## RbBiTe2 (rubidium bismuth telluride) in R-3m
PET-OMat-S (machine-learned potential) results
unit cell volume (hexagonal axes): 479.4 Å³
number of atoms in the cell: 12
volume per atom: 39.95 Å³

## Ta2CS in Amm2
PET-OMat-S (machine-learned potential) results
volume of the unit cell (Z = 6): 348.9 Å³

## AgFe2AlTe4 (silver iron aluminum telluride) in I-42m
r2SCAN+rVV10 results
unit cell volume (16 atoms): 462.7 Å³

## intermetallic Mg4RhAg in P4/mmm
LDA results
unit cell volume: 102.8 Å³
number of atoms in the cell: 6

## titanium(IV) oxide (TiO2) in P6_222
PET-OMAD-S (machine-learned potential) results
volume of the unit cell: 176.4 Å³
number of atoms in the cell: 9

## CsNdHgSe3 (cesium neodymium mercury selenide) in Cmcm
r2SCAN+rVV10 results
cell volume V: 774.0 Å³
number of atoms in the cell: 24

## lithium silicofluoride (Li2SiF6) in P321
r2SCAN results
cell volume (27 atoms): 260.0 Å³

## C11H12FAtN4O3 in P1
LDA results
cell volume (Z = 1): 301.7 Å³